Crystal & Space group & System & Functional & Volume per atom [Å^3/atom] \\
\hline
ordered Sr$_{0.5}$Ca$_{0.5}$I$_2$ & P2/m, no. 10 & - & SevenNet-0+D3(BJ) (machine-learned potential) & 41.6 \\
PbTi2SnO6 & R3m & - & r2SCAN & 12.6 \\
ThScCu4 & F-43m & - & r2SCAN & 16.4 \\
CuAu-I ordered In$_{0.5}$Ga$_{0.5}$As & P$\bar{4}$m2, no. 115 & +3% uniaxial strain along [001] & MS2 & 25.5 \\